DFT results

r²SCAN run on As3 Ca3 Ga1 in Pnma finished: Vzz at the Ga nucleus = 1.30 ×10²¹ V/m², (Vxx − Vyy)/Vzz at the Ga site = 0.81, unsigned quadrupole coupling constant (QCC) of Ga = 5.39 MHz, frequency of the uppermost Ga NQR line = 2.98 MHz
r²SCAN+U run on Co1 O6 Pt1 Ru1 in P-31c finished: Vzz at the Co nucleus = 10.0 ×10²¹ V/m², (Vxx − Vyy)/Vzz at the Co site = 0.00, unsigned quadrupole coupling constant (QCC) of Co = 102 MHz, frequency of the uppermost Co NQR line = 21.8 MHz, Vzz at the Ru nucleus = 3.92 ×10²¹ V/m², (Vxx − Vyy)/Vzz at the Ru site = 0.00
r²SCAN run on Ag1 Au2 Ta1 in R3m finished: Vzz at the Ta nucleus = 13.7 ×10²¹ V/m², (Vxx − Vyy)/Vzz at the Ta site = 0.00, unsigned quadrupole coupling constant (QCC) of Ta = 1051 MHz, frequency of the uppermost Ta NQR line = 225 MHz
r²SCAN run on ordered Ba₀.₂₅Sr₀.₅Ca₀.₂₅In in R-3m finished: Vzz at the Ba nucleus = -1.25 ×10²¹ V/m², (Vxx − Vyy)/Vzz at the Ba site = 0.00, unsigned quadrupole coupling constant (QCC) of Ba = 7.11 MHz, frequency of the uppermost Ba NQR line = 3.55 MHz, Vzz at the Sr nucleus = 0.82 ×10²¹ V/m², (Vxx − Vyy)/Vzz at the Sr site = 0.00
r²SCAN+U run on Mg1 O48 P12 V8 in P1 finished: Vzz at the Mg nucleus = -1.79 ×10²¹ V/m², (Vxx − Vyy)/Vzz at the Mg site = 0.56, unsigned quadrupole coupling constant (QCC) of Mg = 8.59 MHz, frequency of the uppermost Mg NQR line = 2.45 MHz
r²SCAN+U run on Li2W(PO4)2 in P21/c finished: Vzz at the P nucleus = -3.04 ×10²¹ V/m², (Vxx − Vyy)/Vzz at the P site = 0.07
r²SCAN run on Al4 Au3 La2 Sn1 in P-4m2 finished: Vzz at the La nucleus = 6.55 ×10²¹ V/m², (Vxx − Vyy)/Vzz at the La site = 0.71, unsigned quadrupole coupling constant (QCC) of La = 32.6 MHz, frequency of the uppermost La NQR line = 6.62 MHz, Vzz at the Sn nucleus = -19.5 ×10²¹ V/m², (Vxx − Vyy)/Vzz at the Sn site = 0.00
r²SCAN run on Fe1 Mn1 Zn2 in I4/mmm finished: Vzz at the Zn nucleus = -3.69 ×10²¹ V/m², (Vxx − Vyy)/Vzz at the Zn site = 0.00, unsigned quadrupole coupling constant (QCC) of Zn = 10.9 MHz, frequency of the uppermost Zn NQR line = 3.27 MHz
r²SCAN run on Ir1 P4 Rh3 Y2 in P-4m2 finished: Vzz at the Y nucleus = 0.46 ×10²¹ V/m²
r²SCAN run on Ba2Zn3InGa4 in P-4m2 finished: Vzz at the Ba nucleus = 4.38 ×10²¹ V/m², (Vxx − Vyy)/Vzz at the Ba site = 0.42, unsigned quadrupole coupling constant (QCC) of Ba = 25.0 MHz, frequency of the uppermost Ba NQR line = 12.9 MHz, Vzz at the In nucleus = -7.93 ×10²¹ V/m², (Vxx − Vyy)/Vzz at the In site = 0.00
r²SCAN run on silver dithionate in P2₁/c finished: Vzz at the Ag nucleus = -4.89 ×10²¹ V/m², (Vxx − Vyy)/Vzz at the Ag site = 0.65, Vzz at the S nucleus = 0.82 ×10²¹ V/m², (Vxx − Vyy)/Vzz at the S site = 0.44, unsigned quadrupole coupling constant (QCC) of S = 1.37 MHz, frequency of the uppermost S NQR line = 0.709 MHz
r²SCAN run on Nb6SnSb in Amm2 finished: Vzz at the Sn nucleus = 1.65 ×10²¹ V/m², (Vxx − Vyy)/Vzz at the Sn site = 0.72, Vzz at the Sb nucleus = 3.94 ×10²¹ V/m², (Vxx − Vyy)/Vzz at the Sb site = 0.25, unsigned quadrupole coupling constant (QCC) of Sb = 51.7 MHz, frequency of the uppermost Sb NQR line = 15.3 MHz